First-principles data

When the (100) surface of CaFeO2Cl [C2/m] (9.4 Å film) is calculated with HSE (remark: not the ground state), the surface electron affinity χ is 4.70 eV. Experiment gives TiO2 (anatase, I41/amd) a surface electron affinity of 4.2 eV. When anatase TiO$_{2}$(1 0 0) surface (TiO$_{2}$ termination above TiO$_{2}$, from the bulk band edges) is calculated with r²SCAN, the surface electron affinity χ is 4.99 eV. We ran r2SCAN+U on FeAlF$_{6}$(01$\bar{1}$2) surface [R$\bar{3}$] (F termination above 2 F, from the bulk band edges) and found that its surface electron affinity χ is 7.47 eV. When the (001) surface of Ag2Te4O11 [P-1] (ending in Ag over half a plane of Te and O, from the bulk band edges) is calculated with r²SCAN, the surface electron affinity χ is 3.13 eV.